{"formula": "HfRuSi2", "sg": "Immm", "case": "Ru-99 Mossbauer data", "xc": "r2SCAN", "mean isomer shift against Ru metal [mm/s]": -0.30}
{"formula": "Ru5CuGa6", "sg": "Immm", "case": "99Ru Mössbauer spectrum", "xc": "r2SCAN", "mean isomer shift against Ru metal [mm/s]": -0.62}
{"formula": "Ru3ScZr2", "sg": "P-3m1", "case": "Ru-99 Mossbauer data", "xc": "r2SCAN", "mean isomer shift against Ru metal [mm/s]": -0.07}
{"formula": "RhRu4Ti5", "sg": "P4/mmm", "case": "Ru-99 Mossbauer data", "xc": "r2SCAN", "mean isomer shift against Ru metal [mm/s]": 0.03}